Task: estimate the r2SCAN result for tetragonal La3N3Ni2P2 [I4/mmm, #139].
Answer: perceptual lightness L* 62, CIE 1976 a* coordinate 2, CIE b* -2 and chroma (C*_ab) 3

Q: What does r2SCAN give for hexagonal PbS6Ta3 [P63/mcm, #193]?
A: The perceptual lightness L* is 63, the CIE 1976 a* coordinate is 5, the CIE b* is -1 and the chroma (C*_ab) is 5.